{"compound": "P-6m2 GaSe(0001) grown on I-42d CuPN2(110)", "method": "r²SCAN+rVV10 with HSE06 band edges", "ΔE_v (GaSe relative to CuPN2) [eV]": 0.387, "ΔE_c (GaSe relative to CuPN2) [eV]": -1.12}
{"compound": "P-4m2 AlGaAs2(100) [zincblende (110)] grown on Pa-3 MgTe2(110)", "method": "r²SCAN+rVV10 with HSE06 band edges", "ΔE_v (AlGaAs2 relative to MgTe2) [eV]": 0.115, "ΔE_c (AlGaAs2 relative to MgTe2) [eV]": 0.123}
{"compound": "Fm-3m BaSe(100) on C2/c GdNbO4(110)", "method": "r²SCAN+rVV10 with HSE06 band edges", "remark": "4f levels left out", "ΔE_v (BaSe relative to GdNbO4) [eV]": 2.08, "ΔE_c (BaSe relative to GdNbO4) [eV]": -0.44}
{"compound": "P2_1 HfZrO4(001) [ferroelectric hafnia (100)] grown on I4_1/a ZrGeO4(001)", "method": "r²SCAN+rVV10 with HSE06 band edges", "ΔE_v (HfZrO4 relative to ZrGeO4) [eV]": 0.35, "ΔE_c (HfZrO4 relative to ZrGeO4) [eV]": 0.25}